Computed values

| compound | symmetry | theory | EFG tensor eigenvalue V_zz for As [×10²¹ V/m²] | η of the EFG at As | magnitude of the As quadrupole coupling constant [MHz] | highest pure quadrupole resonance frequency of arsenic [MHz] |
|---|---|---|---|---|---|---|
| Sc4AsTe3 | Cmmm | DFT-r2SCAN | -1.05 | 0.30 | 7.88 | 4.00 |